Computed values

ScBiCa₂O₆ in #14 / DFT (r2SCAN) / E above hull 0.0 meV per atom / cohesive energy per atom 5.44 eV/atom / density 5.56 g/cc / formation energy per atom including spin-orbit coupling -2.637 eV/atom
C4H16N2O8S2Zn in C2/m / r2SCAN+rVV10 / E above hull 139 meV per atom / cohesive energy per atom 4.01 eV/atom / density 1.93 g/cc
K4Tl3ScO8 in R-3m / DFT (r2SCAN) / E above hull 29 meV per atom / cohesive energy per atom 3.89 eV/atom / density 6.42 g/cc / formation energy per atom including spin-orbit coupling -1.596 eV/atom
LiAcS₂O₈ in #164 / DFT (r2SCAN) / E above hull 5 meV per atom / cohesive energy per atom 5.08 eV/atom / density 4.40 g/cc / formation energy per atom including spin-orbit coupling -2.269 eV/atom
SrRb₂Cl₄ in #55 / r2SCAN+rVV10 / E above hull 19 meV per atom / cohesive energy per atom 3.82 eV/atom / density 2.85 g/cc
H₂SO₄ in #15 / r2SCAN+rVV10 / E above hull 0.0 meV per atom / cohesive energy per atom 3.97 eV/atom / density 2.24 g/cc
Co₂Fe₃VP₆O₂₄ in #1 / r2SCAN+U / E above hull 28 meV per atom / density 3.50 g/cc
MnCs₂Po₂ in #72 / r2SCAN+rVV10 / E above hull 0.0 meV per atom / cohesive energy per atom 2.91 eV/atom / density 5.38 g/cc / formation energy per atom including spin-orbit coupling -0.845 eV/atom
Ag₅LaRa₂S₆ in #12 / r2SCAN+rVV10 / E above hull 0.0 meV per atom / cohesive energy per atom 4.22 eV/atom / density 6.50 g/cc / formation energy per atom including spin-orbit coupling -1.231 eV/atom
SrK₂P₂O₆ in #12 / DFT (r2SCAN) / E above hull 21 meV per atom / cohesive energy per atom 5.12 eV/atom / density 3.08 g/cc
RbNa2BeF6 in C2/c / DFT (r2SCAN) / E above hull 68 meV per atom / cohesive energy per atom 4.02 eV/atom / density 2.33 g/cc
ZnLiKSe₂ in #119 / DFT (r2SCAN) / E above hull 0.0 meV per atom / cohesive energy per atom 3.04 eV/atom / density 3.85 g/cc